{"compound": "1T-NbSe2", "space_group": "P-3m1", "system": "-1.2% uniaxial strain along [1-100]", "method": "PBEsol+DMFT", "Sommerfeld constant [mJ/(mol K²)]": 4.587, "experiment": "unstrained NbSe2 (2H, P63/mmc): Sommerfeld coefficient 18.51 mJ/(mol K²)"}
{"compound": "Ta2CAs", "space_group": "P6_3/mmc, No. 194", "method": "DFT-r2SCAN", "formation energy relative to the convex hull [meV/atom]": 0.0, "E_coh [eV/atom]": 7.27, "Fermi-level density of states [per eV per atom]": 0.28, "Sommerfeld parameter γ from the bare DOS at EF [mJ/(mol K²)]": 2.68, "density [g/cm^3]": 13.12, "formation energy with SOC [eV/atom]": -0.661}
{"compound": "Sc2RhIrAl4", "space_group": "Amm2, No. 38", "method": "DFT-r2SCAN", "formation energy relative to the convex hull [meV/atom]": 70, "E_coh [eV/atom]": 5.26, "Fermi-level density of states [per eV per atom]": 0.58, "Sommerfeld parameter γ from the bare DOS at EF [mJ/(mol K²)]": 10.88, "density [g/cm^3]": 5.98, "formation energy with SOC [eV/atom]": -0.881}
{"compound": "Cr4Ru", "space_group": "I4/m, No. 87", "system": "(100) biaxial strain, ε = -3%", "method": "PBEsol+DMFT", "Sommerfeld constant [mJ/(mol K²)]": 17.430}